When F6 Zn1 Zr1 [P-31c] is calculated with SevenNet-l3i5 (machine-learned potential), the conventional cell volume (Z = 2) is 240.4 Å³. When P1 Re1 Zr1 [P-62m] is calculated with r²SCAN, the conventional cell volume is 139.7 Å³ and the number of formula units Z is 3.